compound	space group	method	result
Tl3MnCl6	P-1	r2SCAN+U+rVV10	thallium 6s occupation number per atom 1.8; thallium 6s band centre (filled states only, valence band top at zero) -3.68 eV; thallium 6p occupation number per atom 0.8; manganese 3d occupation number per atom 5.2; manganese 3d band centre (filled states only, valence band top at zero) -3.38 eV; chlorine 3p occupation number per atom 5.5
Y4As3	R-3m	r2SCAN+rVV10	yttrium 4d occupation number per atom 1.9; arsenic 4s occupation number per atom 1.5; mean energy of the filled arsenic 4s states measured from the Fermi level -10.81 eV; arsenic 4p occupation number per atom 3.9; mean energy of the filled arsenic 4p states measured from the Fermi level -2.77 eV
Sc3Sb2Te	P63/mmc	r2SCAN+rVV10	tellurium 5s occupation number per atom 1.7; mean energy of the filled tellurium 5s states measured from the Fermi level -12.45 eV; tellurium 5p occupation number per atom 4.7; mean energy of the filled tellurium 5p states measured from the Fermi level -4.11 eV
Nb12PtGa3	Pmmm, orthorhombic	r2SCAN	niobium 4d occupation number per atom 4.2; mean energy of the filled niobium 4d states measured from the Fermi level -2.02 eV; platinum 5d occupation number per atom 8.7; mean energy of the filled platinum 5d states measured from the Fermi level -4.57 eV; gallium 4s occupation number per atom 1.0; mean energy of the filled gallium 4s states measured from the Fermi level -7.11 eV
Ir2Pd3	R-3m, rhombohedral	r2SCAN	iridium 5d occupation number per atom 7.8; mean energy of the filled iridium 5d states measured from the Fermi level -3.84 eV; palladium 4d occupation number per atom 9.2; mean energy of the filled palladium 4d states measured from the Fermi level -2.78 eV
CaGdNi2Al4	Amm2	r2SCAN	aluminum 3p occupation number per atom 2.4; mean energy of the filled aluminum 3p states measured from the Fermi level -2.79 eV
La2MnNi3As4	P-4m2, tetragonal	r2SCAN	lanthanum 5d occupation number per atom 2.2; lanthanum 4f occupation number per atom 0.2; mean energy of the filled lanthanum 4f states measured from the Fermi level -2.03 eV; manganese 3d occupation number per atom 5.6; mean energy of the filled manganese 3d states measured from the Fermi level -3.19 eV; nickel 3d occupation number per atom 8.9
Li2Pd3P	R-3m	r2SCAN	palladium 4d occupation number per atom 9.4; mean energy of the filled palladium 4d states measured from the Fermi level -2.99 eV; phosphorus 3p occupation number per atom 3.8; mean energy of the filled phosphorus 3p states measured from the Fermi level -4.24 eV
ScPd8Sb2	C2/m	r2SCAN	scandium 3d occupation number per atom 1.6; mean energy of the filled scandium 3d states measured from the Fermi level -2.53 eV; palladium 4d occupation number per atom 9.4; mean energy of the filled palladium 4d states measured from the Fermi level -2.84 eV; antimony 5s occupation number per atom 1.6; mean energy of the filled antimony 5s states measured from the Fermi level -9.95 eV
MgTi	Pmmn, orthorhombic	r2SCAN	titanium 3d occupation number per atom 3.0; mean energy of the filled titanium 3d states measured from the Fermi level -1.14 eV
C14H11ClN2OS	P-1, triclinic	r2SCAN+rVV10	nitrogen 2p occupation number per atom 3.6; nitrogen 2p band centre (filled states only, valence band top at zero) -6.24 eV; sulfur 3p occupation number per atom 4.4; sulfur 3p band centre (filled states only, valence band top at zero) -1.30 eV; chlorine 3p occupation number per atom 5.1; chlorine 3p band centre (filled states only, valence band top at zero) -3.22 eV
Ba3Ag2Zn2P4	P-3m1, trigonal	r2SCAN+rVV10	phosphorus 3p occupation number per atom 4.7; mean energy of the filled phosphorus 3p states measured from the Fermi level -2.81 eV
Sr3YFe2O9	P-3m1, trigonal	r2SCAN+U	yttrium 4d occupation number per atom 1.4; mean energy of the filled yttrium 4d states measured from the Fermi level -3.11 eV; iron 3d occupation number per atom 5.6; mean energy of the filled iron 3d states measured from the Fermi level -5.91 eV; oxygen 2p occupation number per atom 5.0; mean energy of the filled oxygen 2p states measured from the Fermi level -2.42 eV
C9H9Cl2NO	P-1, triclinic	r2SCAN+rVV10	nitrogen 2p occupation number per atom 3.2; nitrogen 2p band centre (filled states only, valence band top at zero) -5.16 eV; chlorine 3p occupation number per atom 5.0; chlorine 3p band centre (filled states only, valence band top at zero) -2.95 eV
Zr2RhAs	Amm2, orthorhombic	r2SCAN	zirconium 4d occupation number per atom 3.0; mean energy of the filled zirconium 4d states measured from the Fermi level -2.61 eV; rhodium 4d occupation number per atom 8.3; mean energy of the filled rhodium 4d states measured from the Fermi level -3.07 eV; arsenic 4s occupation number per atom 1.5; mean energy of the filled arsenic 4s states measured from the Fermi level -12.22 eV
Al2SnSe4	I4/m	r2SCAN+rVV10	aluminum 3p occupation number per atom 1.7; tin 5s occupation number per atom 2.0; tin 5s band centre (filled states only, valence band top at zero) -5.76 eV; tin 5p occupation number per atom 1.4; selenium 4p occupation number per atom 4.6; selenium 4p band centre (filled states only, valence band top at zero) -2.32 eV
RaGd2PdO5	P4/mbm, tetragonal	r2SCAN	gadolinium 5d occupation number per atom 1.2; gadolinium 5d band centre (filled states only, valence band top at zero) -2.89 eV; gadolinium 4f occupation number per atom 7.1; gadolinium 4f band centre (filled states only, valence band top at zero) -3.02 eV; palladium 4d occupation number per atom 8.6; palladium 4d band centre (filled states only, valence band top at zero) -2.35 eV
La4Zr3O12	P-1, triclinic	r2SCAN	oxygen 2p occupation number per atom 4.8; oxygen 2p band centre (filled states only, valence band top at zero) -1.69 eV
Sc6Bi3Sb2Te	C2/m, monoclinic	r2SCAN+rVV10	antimony 5s occupation number per atom 1.6; mean energy of the filled antimony 5s states measured from the Fermi level -9.81 eV; antimony 5p occupation number per atom 4.1; mean energy of the filled antimony 5p states measured from the Fermi level -2.93 eV; tellurium 5s occupation number per atom 1.7; mean energy of the filled tellurium 5s states measured from the Fermi level -12.65 eV
Sr3Mg7Zn2	R-3m, rhombohedral	r2SCAN	zinc 3d occupation number per atom 10; mean energy of the filled zinc 3d states measured from the Fermi level -7.41 eV
Ca2LaSbO6	R-3	r2SCAN	lanthanum 5d occupation number per atom 1.2; lanthanum 5d band centre (filled states only, valence band top at zero) -2.13 eV; lanthanum 4f occupation number per atom 0.3; lanthanum 4f band centre (filled states only, valence band top at zero) -1.07 eV; antimony 5s occupation number per atom 0.7; antimony 5s band centre (filled states only, valence band top at zero) -6.86 eV
AgBiCdF6	P-6, hexagonal	r2SCAN	silver 4d occupation number per atom 9.9; silver 4d band centre (filled states only, valence band top at zero) -0.46 eV; bismuth 6s occupation number per atom 1.9; bismuth 6s band centre (filled states only, valence band top at zero) -7.92 eV; bismuth 6p occupation number per atom 1.0; bismuth 6p band centre (filled states only, valence band top at zero) -4.76 eV
Cs2RbScBr6	Pmmn	r2SCAN+rVV10	cesium 5p occupation number per atom 6.0; cesium 5p band centre (filled states only, valence band top at zero) -6.73 eV; rubidium 4p occupation number per atom 6.0; rubidium 4p band centre (filled states only, valence band top at zero) -9.13 eV; scandium 3d occupation number per atom 1.5; bromine 4p occupation number per atom 5.6
Am2Ta2O7	Fd-3m, cubic	r2SCAN	americium 6d occupation number per atom 1.0; mean energy of the filled americium 6d states measured from the Fermi level -6.28 eV; americium 5f occupation number per atom 6.7; mean energy of the filled americium 5f states measured from the Fermi level -0.78 eV; tantalum 5d occupation number per atom 2.4; mean energy of the filled tantalum 5d states measured from the Fermi level -7.52 eV